{"compound": "Ni2VSb", "space_group": "P6_3/mmc", "method": "r2SCAN", "unit cell volume [Å³]": 114.3, "number of atoms in the cell": 8}
{"compound": "LaIrAs2", "space_group": "R-3m", "method": "PET-MAD-S 1.6 (machine-learned potential)", "unit cell volume (hexagonal axes, Z = 3) [Å³]": 246.4}
{"compound": "Rh3Sn", "space_group": "P6_3/mmc", "method": "r2SCAN", "unit cell volume (8 atoms) [Å³]": 121.0}
{"compound": "MoPd2", "space_group": "Immm", "method": "LDA", "unit cell volume [Å³]": 85.37, "number of atoms in the cell": 6}
{"compound": "Hg3ZnSeTe3", "space_group": "Pmm2", "method": "r2SCAN+D4", "unit cell volume [Å³]": 254.1, "number of formula units Z": 1}
{"compound": "RhAl3S6", "space_group": "R-3", "method": "PET-OMat-S (machine-learned potential)", "unit cell volume (hexagonal axes, 30 atoms) [Å³]": 535.3}
{"compound": "Sc3HfNb2P6", "space_group": "C2/m", "method": "r2SCAN", "unit cell volume [Å³]": 422.2, "number of atoms in the cell": 24, "volume per atom [Å³]": 17.59}
{"compound": "thallium chloride", "space_group": "Fm-3m", "method": "r2SCAN+rVV10", "unit cell volume (8 atoms) [Å³]": 257.8}
{"compound": "PdSi2S5", "space_group": "Amm2", "method": "optB86b-vdW", "unit cell volume (16 atoms) [Å³]": 388.8, "volume per atom [Å³]": 24.30}
{"compound": "delta-ZrH2", "space_group": "Fm-3m", "method": "r2SCAN", "unit cell volume [Å³]": 110.5, "number of formula units Z": 4}
{"compound": "PdCr2Te4", "space_group": "C2/m", "method": "PBEsol", "remark": "not the ground state", "unit cell volume (Z = 2) [Å³]": 316.3}
{"compound": "Sc2CoZn", "space_group": "P4/mmm", "method": "r2SCAN", "unit cell volume [Å³]": 68.52, "number of atoms in the cell": 4, "volume per atom [Å³]": 17.13}
{"compound": "MgSc2CAs", "space_group": "P4/mmm", "method": "SevenNet-0 (machine-learned potential)", "unit cell volume [Å³]": 84.93, "number of formula units Z": 1, "volume per atom [Å³]": 16.99}
{"compound": "ordered SrRu2SiAs0.5P0.5", "space_group": "Amm2", "method": "HSE06", "unit cell volume (20 atoms) [Å³]": 363.1}
{"compound": "ordered Zr0.5Ti0.5H", "space_group": "Pmmm", "method": "AM05", "unit cell volume [Å³]": 44.91, "number of atoms in the cell": 4, "volume per atom [Å³]": 11.23}
{"compound": "PSCl", "space_group": "P3m1", "method": "r2SCAN+D3(BJ)", "unit cell volume [Å³]": 60.81, "number of atoms in the cell": 3}